DFT results

amorphous Si72Ca16P6Ti6 oxide by r2SCAN+rVV10 (remark: a learned potential made the glass) → phonon heat capacity C_v(100 K) in the harmonic approximation 0.272 J/(g K), phonon heat capacity C_v(150 K) in the harmonic approximation 0.420 J/(g K), phonon heat capacity C_v(200 K) in the harmonic approximation 0.542 J/(g K), phonon heat capacity C_v(250 K) in the harmonic approximation 0.643 J/(g K), phonon heat capacity C_v(300 K) in the harmonic approximation 0.726 J/(g K), phonon heat capacity C_v(400 K) in the harmonic approximation 0.851 J/(g K)
amorphous In₀.₄₁Sn₀.₃₂Zn₀.₂₇O₁.₅₂ by r2SCAN+rVV10 (remark: a learned potential made the glass) → phonon heat capacity C_v(500 K) in the harmonic approximation 0.449 J/(g K), phonon heat capacity C_v(600 K) in the harmonic approximation 0.462 J/(g K)
amorphous C74H26 at 2.023 g/cm³ by r2SCAN+rVV10 (remark: a learned potential made the glass) → phonon heat capacity C_v(100 K) in the harmonic approximation 0.181 J/(g K), phonon heat capacity C_v(150 K) in the harmonic approximation 0.344 J/(g K), phonon heat capacity C_v(200 K) in the harmonic approximation 0.521 J/(g K), phonon heat capacity C_v(250 K) in the harmonic approximation 0.703 J/(g K), phonon heat capacity C_v(300 K) in the harmonic approximation 0.881 J/(g K), phonon heat capacity C_v(400 K) in the harmonic approximation 1.21 J/(g K)
amorphous Al30Si30Y26P14 oxide by r2SCAN+rVV10 (remark: a learned potential made the glass) → phonon heat capacity C_v(500 K) in the harmonic approximation 0.786 J/(g K), phonon heat capacity C_v(600 K) in the harmonic approximation 0.829 J/(g K)
amorphous Na₂O–K₂O–BaO–Al₂O₃–P₂O₅ (12.1 mol% Na₂O, 13.5 mol% K₂O, 15.9 mol% BaO, 4.3 mol% Al₂O₃, 54.2 mol% P₂O₅) by r2SCAN+rVV10 (remark: a learned potential made the glass) → phonon heat capacity C_v(100 K) in the harmonic approximation 0.309 J/(g K), phonon heat capacity C_v(150 K) in the harmonic approximation 0.429 J/(g K), phonon heat capacity C_v(200 K) in the harmonic approximation 0.524 J/(g K), phonon heat capacity C_v(250 K) in the harmonic approximation 0.599 J/(g K), phonon heat capacity C_v(300 K) in the harmonic approximation 0.661 J/(g K), phonon heat capacity C_v(400 K) in the harmonic approximation 0.755 J/(g K)
amorphous Al46K25Si16Sr13 oxide by r2SCAN+rVV10 (remark: a learned potential made the glass) → phonon heat capacity C_v(100 K) in the harmonic approximation 0.298 J/(g K), phonon heat capacity C_v(150 K) in the harmonic approximation 0.427 J/(g K), phonon heat capacity C_v(200 K) in the harmonic approximation 0.530 J/(g K), phonon heat capacity C_v(250 K) in the harmonic approximation 0.611 J/(g K), phonon heat capacity C_v(300 K) in the harmonic approximation 0.676 J/(g K), phonon heat capacity C_v(400 K) in the harmonic approximation 0.768 J/(g K)
amorphous Si₀.₅₇B₀.₂₃La₀.₂O₁.₇₈₅ by r2SCAN+rVV10 (remark: a learned potential made the glass) → phonon heat capacity C_v(100 K) in the harmonic approximation 0.232 J/(g K), phonon heat capacity C_v(150 K) in the harmonic approximation 0.341 J/(g K), phonon heat capacity C_v(200 K) in the harmonic approximation 0.431 J/(g K), phonon heat capacity C_v(250 K) in the harmonic approximation 0.506 J/(g K), phonon heat capacity C_v(300 K) in the harmonic approximation 0.569 J/(g K), phonon heat capacity C_v(400 K) in the harmonic approximation 0.665 J/(g K)